HSE06 with spin–orbit coupling predicts that positive charge carriers (holes) in columbite-type MgV2O6 has a Seebeck coefficient at 600 K and a carrier concentration of 1e+18 cm⁻³ of 738 uV/K, a Seebeck coefficient at 600 K and a carrier concentration of 1e+19 cm⁻³ of 540 uV/K, a Seebeck coefficient at 600 K and a carrier concentration of 1e+20 cm⁻³ of 343 uV/K and a Seebeck coefficient at 600 K and a carrier concentration of 1e+21 cm⁻³ of 162 uV/K.